Computed values

* SrZnBi2 in I4/mmm, (101) surface, ending in half a plane of Bi over Bi and Zn: r²SCAN+rVV10 outer atoms move out from slab middle (Bi) 0.03 Å
* WCoP₂ in #194, (0001) facet, top layer half a layer of Co, then P: r2SCAN meta-GGA outer atoms move out from slab middle (Co) -0.23 Å